Q: What does DFT (r2SCAN) give for γ-Ga (Cmcm)?
A: The mass density is 6.34 g/cm³, the formation energy with respect to competing phases is 83 meV atom⁻¹, the atomisation energy per atom is 2.76 eV per atom and the DOS(EF) is 0.29 per eV per atom.
In the lab, Ga (Cmce) shows a cohesive energy of 277 kJ/mol (heat of sublimation). In the lab, Ga (face-centred orthorhombic, Cmce) shows a density of 5.91 g/cm³ (293 K).

Task: estimate the DFT (r2SCAN) result for hexagonal Re₂U.
Answer: mass density 18.62 g/cm³ and atomisation energy per atom 6.84 eV per atom

Q: What does r²SCAN+U give for CaLiO₄V (Imma, orthorhombic)?
A: The mass density is 3.18 g/cm³.

Task: estimate the r²SCAN+rVV10 result for Br₅CuHg₂ (Cm, monoclinic).
Answer: mass density 6.28 g/cm³, formation energy with respect to competing phases 29 meV atom⁻¹ and atomisation energy per atom 2.10 eV per atom

Task: estimate the r²SCAN+U result for Bi₂MnO₆ (P3̄1c, trigonal).
Answer: mass density 7.92 g/cm³ and formation energy with respect to competing phases 36 meV atom⁻¹

Task: estimate the r²SCAN+rVV10 result for Cs2Ni3As3 (P-6m2).
Answer: mass density 5.73 g/cm³, atomisation energy per atom 3.60 eV per atom and DOS(EF) 0.65 per eV per atom

Task: estimate the DFT (r2SCAN) result for NaO₄ScSi (R3̄, rhombohedral).
Answer: mass density 2.73 g/cm³ and atomisation energy per atom 6.05 eV per atom

Q: What does optB86b-vdW give for PdSO3 (P21/m)?
A: The mass density is 4.30 g/cm³ and the formation energy with respect to competing phases is 44 meV atom⁻¹.

Q: What does r²SCAN+U give for Cs₂F₃Mn (C2/m, monoclinic)?
A: The mass density is 3.51 g/cm³ and the formation energy with respect to competing phases is 168 meV atom⁻¹.

Task: estimate the r²SCAN+U result for CoF₇FeRb (Pc, monoclinic).
Answer: mass density 3.90 g/cm³ and formation energy with respect to competing phases 19 meV atom⁻¹

Task: estimate the DFT (r2SCAN) result for Al₃CoNi₃Si (P1, triclinic).
Answer: mass density 6.16 g/cm³, formation energy with respect to competing phases 42 meV atom⁻¹, atomisation energy per atom 4.85 eV per atom and DOS(EF) 0.21 per eV per atom

Task: estimate the DFT (r2SCAN) result for F₁₃Fe₄Tl₃ (I4/mmm, tetragonal).
Answer: mass density 6.67 g/cm³, atomisation energy per atom 4.12 eV per atom and DOS(EF) 1.00 per eV per atom

Q: What does DFT (r2SCAN) give for InLiRh₄Ti₂ (P4/mmm, tetragonal)?
A: The mass density is 9.05 g/cm³, the formation energy with respect to competing phases is -13 meV atom⁻¹, the atomisation energy per atom is 5.13 eV per atom and the DOS(EF) is 0.20 per eV per atom.

Task: estimate the r²SCAN+rVV10 result for Mn₂OSe (I4̄2d, tetragonal).
Answer: mass density 4.93 g/cm³, formation energy with respect to competing phases 21 meV atom⁻¹ and atomisation energy per atom 4.53 eV per atom

Task: estimate the DFT (r2SCAN) result for Cu3Au-type TiZn₃.
Answer: mass density 6.95 g/cm³ and atomisation energy per atom 2.49 eV per atom

Task: estimate the r²SCAN+U+rVV10 result for MnScO3 (Cc).
Answer: mass density 4.52 g/cm³
Experiment gives MnScO3 (P63cm) a density of 4350 kg/m³.

Q: What does r²SCAN+U give for KO₅V₂ (Cmme, orthorhombic)?
A: The mass density is 2.77 g/cm³.

Task: estimate the DFT (r2SCAN) result for P₂Ru₂Tb (I4/mmm, tetragonal).
Answer: mass density 9.01 g/cm³, formation energy with respect to competing phases -31 meV atom⁻¹ and DOS(EF) 0.37 per eV per atom

Q: What does DFT (r2SCAN) give for PtRu₈W (Amm2, orthorhombic)?
A: The mass density is 14.23 g/cm³, the formation energy with respect to competing phases is 9 meV atom⁻¹, the atomisation energy per atom is 6.46 eV per atom and the DOS(EF) is 0.66 per eV per atom.

Q: What does DFT-PBEsol give for CuSe₂ (Pa3̄, cubic)?
A: The mass density is 6.659 g/cm³, the mean nearest-neighbor separation is 2.422 Å, the a-axis lattice constant is 6.045 Å and the average Cu-site bond length (6 nearest neighbors) is 2.531 Å.
Experiment gives it a = 6.116 Å (krutaite).

Q: What does DFT-PBE give for L10 MnRh (P4/mmm, tetragonal)?
A: The mass density is 9.82 g/cm³, the formation energy with respect to competing phases is -117 meV atom⁻¹, the atomisation energy per atom is 5.07 eV per atom and the DOS(EF) is 0.67 per eV per atom.

Q: What does DFT (r2SCAN) give for CsGa₃ (I4̄m2, tetragonal)?
A: The mass density is 5.45 g/cm³, the formation energy with respect to competing phases is -39 meV atom⁻¹ and the atomisation energy per atom is 2.53 eV per atom.

Task: estimate the r²SCAN+rVV10 result for Cl₃FSn (C222₁, orthorhombic).
Answer: mass density 2.92 g/cm³, formation energy with respect to competing phases 14 meV atom⁻¹ and atomisation energy per atom 3.22 eV per atom

Q: What does DFT (r2SCAN) give for Co3B (Pnma)?
A: The mass density is 8.43 g/cm³, the formation energy with respect to competing phases is 36 meV atom⁻¹, the atomisation energy per atom is 5.20 eV per atom and the DOS(EF) is 0.78 per eV per atom.
Measurements on Co3B (Pnma) find a density of 8.131 g/cm³ (X-ray).

Q: What does DFT (r2SCAN) give for Au₂CsSb (R3̄m, rhombohedral)?
A: The mass density is 6.15 g/cm³ and the atomisation energy per atom is 2.86 eV per atom.

Q: What does r²SCAN+rVV10 give for Br₂O₂U (Pnma, orthorhombic)?
A: The mass density is 6.29 g/cm³, the formation energy with respect to competing phases is -8 meV atom⁻¹ and the atomisation energy per atom is 5.30 eV per atom.

Task: estimate the r²SCAN+rVV10 result for I₅Li₄Na (Cmc2₁, orthorhombic).
Answer: mass density 3.36 g/cm³, formation energy with respect to competing phases 25 meV atom⁻¹ and atomisation energy per atom 2.85 eV per atom

Task: estimate the r²SCAN+rVV10 result for pyrite-type MnSe₂ (Pa3̄, cubic).
Answer: mass density 5.48 g/cm³, formation energy with respect to competing phases 50 meV atom⁻¹ and atomisation energy per atom 3.59 eV per atom

Task: estimate the DFT-PBE result for Co₂FeNb (P4/mmm, tetragonal).
Answer: mass density 9.06 g/cm³, formation energy with respect to competing phases 50 meV atom⁻¹, atomisation energy per atom 5.60 eV per atom and DOS(EF) 1.10 per eV per atom

Q: What does r²SCAN+rVV10 give for Mg(ClO4)2 (R-3)?
A: The mass density is 2.62 g/cm³, the formation energy with respect to competing phases is 65 meV atom⁻¹ and the atomisation energy per atom is 3.07 eV per atom.
Experimentally, Mg(ClO4)2 (P21/c) has a density of 2.6 g/cm³ (given as specific gravity).

Task: estimate the r²SCAN+rVV10 result for I₄Nb₁₀O₂₃ (Cmm2, orthorhombic).
Answer: mass density 4.97 g/cm³ and formation energy with respect to competing phases 24 meV atom⁻¹

Task: estimate the r²SCAN+U result for BeF₅Ni (P1, triclinic).
Answer: mass density 3.79 g/cm³ and formation energy with respect to competing phases 50 meV atom⁻¹